Computed values

DFT (PBEsol) predicts that CaYB4 in P6/mmm (on the lattice of CaScB4) has an out-of-plane (c-axis) ρλ product of 89.12 10⁻¹⁶ Ω m².

DFT (r2SCAN) predicts that gamma-NaBH4 has a u_rms(Na) along a at 298 K of 0.165 angstrom, an rms displacement u_rms of Na along [010] at T = 298 K of 0.167 angstrom, a √⟨u_c²⟩ of Na at 298 K of 0.172 angstrom, a u_rms(B) along a at 298 K of 0.144 angstrom, an rms displacement u_rms of B along [010] at T = 298 K of 0.144 angstrom and a √⟨u_c²⟩ of B at 298 K of 0.146 angstrom.

r²SCAN+rVV10 gives ordered BeSe0.5S0.5 in No. 122 a G of 63 GPa and a Young's modulus E of 154 GPa.

DFT (PBEsol) predicts that the Ba-Ag-Hg-Ga compound Ba2AgHg3Ga6 in No. 187 has a compression modulus of 52 GPa.

r²SCAN+rVV10 gives a FeAl6(001) [Cmcm]/CdSe(10-10) [P63mc] stack a minimum distance across the interface d_min of 2.38 angstrom and an interface dipole potential of 0.01 eV.

r²SCAN+rVV10 predicts that BaBrCl in No. 129 has a net magnetic moment μ of 0.0 Bohr magnetons per atom.

r²SCAN+rVV10 gives rubidium sodium indium bromide (Rb2NaInBr6) in No. 87 an energy offset between the first and second valence bands of 0.00 eV.

r²SCAN+rVV10 gives calcium lanthanum bismuth nitride (CaLa2BiN) in No. 123 a bandgap calculated with spin–orbit coupling (SOC) of 0.00 eV.